formula  space group  theory  result
triclinic Ni2SbO3  P-1, no. 2  r²SCAN+U  elastic stiffness C44 30.4 GPa; elastic stiffness C55 39.4 GPa; elastic stiffness C66 55.6 GPa; elastic stiffness C14 0.5 GPa; elastic stiffness C15 -22.4 GPa; elastic stiffness C16 -5.4 GPa
orthorhombic MgW2O6  Pmn21, no. 31  r²SCAN+U  elastic stiffness C11 394 GPa; elastic stiffness C12 48.7 GPa; elastic stiffness C13 52.7 GPa; elastic stiffness C22 221 GPa; elastic stiffness C23 119 GPa; elastic stiffness C33 224 GPa
TlAuH2Cl8  P-1  r²SCAN+rVV10  elastic stiffness C11 16.6 GPa; elastic stiffness C12 5.5 GPa; elastic stiffness C13 6.0 GPa; elastic stiffness C22 17.1 GPa; elastic stiffness C23 7.9 GPa; elastic stiffness C33 27.3 GPa
orthorhombic V12FeSi3  Pmmm, no. 47  r2SCAN  elastic stiffness C44 96.0 GPa; elastic stiffness C55 99.4 GPa; elastic stiffness C66 84.4 GPa
monoclinic ZrTi4N  C2/c, no. 15  r2SCAN  elastic stiffness C44 86.8 GPa; elastic stiffness C55 75.6 GPa; elastic stiffness C66 53.8 GPa; elastic stiffness C15 -2.4 GPa; elastic stiffness C25 8.3 GPa; elastic stiffness C35 -16.3 GPa
hexagonal Tb  P63/mmc, no. 194  r2SCAN  elastic stiffness C11 75.1 GPa; elastic stiffness C12 27.1 GPa; elastic stiffness C13 15.8 GPa; elastic stiffness C33 81.4 GPa; elastic stiffness C44 23.2 GPa
fergusonite SmNbO4  -  r2SCAN  elastic stiffness C46 3.1 GPa
monoclinic InGa2AlO6  C2/c, no. 15  r2SCAN  elastic stiffness C44 107 GPa; elastic stiffness C55 82.6 GPa; elastic stiffness C66 49.1 GPa; elastic stiffness C15 7.9 GPa; elastic stiffness C25 23.2 GPa; elastic stiffness C35 -16.3 GPa